{"formula": "orthorhombic NbMo3", "sg": "Cmcm, no. 63", "xc": "DFT-PBEsol", "unit cell volume [Å³]": 252.6, "number of atoms in the cell": 16}
{"formula": "orthorhombic AuSb4", "sg": "Ccce, no. 68", "xc": "DFT-PBEsol", "unit cell volume [Å³]": 521.6, "number of atoms in the cell": 20}